DFT results

Crystal; Space group; Case; Method; Seebeck coefficient calculated with AMSET at 600 K and an electron concentration of 10¹⁹ cm⁻³ [μV K⁻¹]
BaCdZnSb2; Pnma, no. 62; temperature: 600, bands: hse06, carriers: electrons, doping: 19; AMSET without the carriers' screening of phonons (r2SCAN's bands fitted to HSE06's, with spin-orbit coupling); -327